Rb2NaSbSeS3 in Cm
functional: r2SCAN+rVV10
hydrostatic piezoelectric coefficient: 8.2 pC/N
largest piezoelectric shear coefficient: 70.7 pC/N
largest coupling of a shear thickness vibration: 29.5 %

LuScCCl2 in P3m1
functional: r2SCAN+rVV10
electron mass (in the ab plane): 0.39 m_e
electron mass (along c): 2.6 m_e

C4H6AuClN2 in P-1, #2
functional: r2SCAN + spin-orbit coupling
valence spin splitting: 0.00 meV
valence spin splitting coefficient α: 0.00 eV Å
conduction spin splitting: 0.00 meV
conduction spin splitting coefficient α: 0.00 eV Å

ScIn3S6 in P2_1/m, #11
functional: r2SCAN
electrons per atom (filled shells, Sc 3d): 1.6
electrons per atom (filled shells, In 5s): 0.9
band centre from the valence band top (filled shells, In 5s): -6.17 eV
electrons per atom (filled shells, In 5p): 1.5
electrons per atom (filled shells, S 3p): 4.7
band centre from the valence band top (filled shells, S 3p): -2.44 eV

Ag2Zn2Ga in C2/c, #15
functional: r2SCAN
unscreened plasma energy of free electrons: 7.61 eV
least unscreened plasma energy over polarisations: 7.37 eV
lowest plasmon: 11.83 eV
plasmonic quality −ε1/ε2 at 633 nm: 0.45
sunlight absorbed by an opaque piece: 26 %
daylight through a 10 nm film: 15 %

HfFeRhSn in F-43m
functional: r2SCAN
states at Fermi level with spin-orbit coupling: 0.36 per eV per atom

SrYAuSe3(010) slab in P2_1/m, #11, t_film = 10.2 Å
functional: LDA
calculated smallest direct gap: 1.218 eV

FeSi4As4 in P1, #1, v_As, 1a site at (0.16, 0.02, 0.31)
functional: r2SCAN with HSE06 band edges
remark: further charges may be stable
transition level above valence band (+1/0): 0.73 eV
transition level below conduction band (+1/0): 1.01 eV
transition level above valence band (0/-1): 0.99 eV
transition level below conduction band (0/-1): 0.76 eV
transition level above valence band (-1/-3): 1.37 eV
transition level below conduction band (-1/-3): 0.38 eV

Ca4SbTe2Cl in I4/mmm, #139
functional: PBEsol
remark: doubtful
electron effective mass: 0.36 m_e

bixbyite In2O3, v_In–F_O
functional: HSE06
remark: the host may rearrange around F_O–v_In(+1)
binding energy (positive if they attract) (F_O(+1) + v_In(0) → F_O–v_In(+1)): 0.84 eV

Cd2PdBr8 in C2/m, #12
functional: r2SCAN+rVV10
field gradient Vzz (Cd): 8.58 ×10²¹ V/m²
field gradient's asymmetry (Cd): 0.22

RbSnIO6 in P6322, at 300 K
functional: r2SCAN
median free path (heat carriers): 21 nm
median speed (heat carriers): 2.4 km/s
median lifetime (heat carriers): 10 ps

CoAlO3 in R-3
functional: r2SCAN+U
formation energy: -2.26 eV/atom

CuInS2(110) covered by CdTe(110)
functional: r2SCAN+rVV10 with HSE06 band edges
valence offset (film less substrate): -0.09 eV
conduction offset (film less substrate): 0.01 eV

ErAgSe2 in P2_12_12_1, #19
functional: r2SCAN
mean Bader charge (Ag): 0.33 e
mean Bader charge (Er): 1.91 e
mean Bader charge (Se): -1.12 e

MgNi2O4 in Cm, #8
functional: r2SCAN+U
nearest neighbours (Ni–O): 1.87 Å
nearest neighbours (Mg–O): 1.92 Å